Simulation summary

| Compound | Space group | Method | States at the Fermi level [per eV per atom] |
|---|---|---|---|
| Sr₈Ga₂Al | C2/m | r2SCAN | 0.32 |
| Ba₈Mg₂Au | C2/m | r2SCAN | 0.81 |
| BaPt₂SnBi | P2₁/m | r²SCAN+rVV10 | 0.45 |
| Ti₆CoRh₅ | Cmmm | r2SCAN | 1.04 |
| La2Rh2In3 | C2/m | r2SCAN | 0.61 |
| BaCa₂Ag₆ | P6/mmm | r2SCAN | 0.40 |
| Hf₆Zn₇ | R3̄m | r2SCAN | 0.49 |
| La₃Pt₄As₄ | Immm | r2SCAN | 0.34 |
| Y₅Rh₁₉P₁₂ | P6̄2m | r2SCAN | 0.74 |
| HfZr₁₄Nb | Amm2 | r2SCAN | 1.01 |
| Rb3Ag2NiCl9 | P-3m1 | r²SCAN+U+rVV10 | 0.25 |
| ScAu₂Al₄ | Pnma | r2SCAN | 0.26 |
| Mg₆Au₅ | Immm | r2SCAN | 0.30 |
| MgTaB₄ | P6/mmm | r2SCAN | 0.28 |
| SrMn₃Ge₂ | P6₃/mmc | r2SCAN | 0.34 |
| Ag₂Au₆Ga | Immm | r2SCAN | 0.24 |